Q: What does BEEF-vdW give for tetragonal H$_4$NI?
A: The calculated smallest direct gap is 3.718 eV.